Computed values

According to r²SCAN, orthorhombic Cs2CuPdO4 (#38) has a me* along b of 11 m_0.
At the r2SCAN+U level, monoclinic CaMo(BO3)2 (#15) shows an effective electron mass in the c direction of 4.2 m_0 and an effective electron mass along a* of 43 m_0.
According to r2SCAN+rVV10, C4H12O14P2Zn (P-1) has an electron effective mass me* at 7° from a of 1.6 m_0 and an electron effective mass me* (13° off the b-axis) of 2.9 m_0.
At the r2SCAN+rVV10 level, Cs3Tl3PbBr8 (R-3m) shows an effective mass of electrons in the (001) plane of 0.42 m_0 and an effective electron mass in the c direction of 1.1 m_0.
According to r²SCAN, orthorhombic Ce2HfSe5 (#62) has a me* along b of 0.86 m_0, an effective electron mass in the c direction of 1.3 m_0 and an effective electron mass in the a direction of 1.7 m_0.
At the r²SCAN level, monoclinic Sr2LaNbO6 (#12) shows a me* along b of 0.63 m_0, an effective electron mass in the c direction of 0.85 m_0 and an effective electron mass along a* of 13 m_0.
At the r2SCAN+rVV10 level, Cs4RbNaBi2 (P-6m2) shows an effective mass of electrons in the (001) plane of 0.15 m_0 and an effective electron mass in the c direction of 0.17 m_0.
At the r2SCAN+U level, Mn3(PO4)2 (P-1) shows an electron effective mass me* (6° off the b-axis) of 0.54 m_0, an effective mass of conduction electrons along a direction inclined 14° to the reciprocal lattice vector a* of 0.57 m_0 and a me* (15° from c*) of 0.60 m_0.
According to r²SCAN, Na3Sr2NpO6 (C2/m) has an electron effective mass me* at 3° from a of 9.8 m_0 and a me* along b of 16 m_0.
According to r²SCAN, orthorhombic Ba2InGaO5 (#74) has a me* along b of 0.28 m_0, an effective electron mass in the c direction of 0.30 m_0 and an effective electron mass in the a direction of 0.30 m_0.
At the r2SCAN+U+rVV10 level, VMoO5 (Cm) shows a me* along b of 4.3 m_0, an effective mass of electrons at an angle of 31° to the crystallographic c axis of 7.4 m_0 and an electron effective mass at 13° from [10−1] of 12 m_0.
At the r2SCAN+U level, tetragonal KFeCl2F (#123) shows an effective mass of electrons in the (001) plane of 0.87 m_0 and an effective electron mass in the c direction of 1.6 m_0.